DFT results

| crystal | space group | functional | r2SCAN phonon-limited temperature coefficient of resistivity α at room temperature with any correction for spin-orbit coupling [% per K] |
|---|---|---|---|
| Ti3WC4 | Pm-3m | Ziman's formula (on r²SCAN's electron-phonon coupling, with PBEsol's spin-orbit correction) | 0.408 |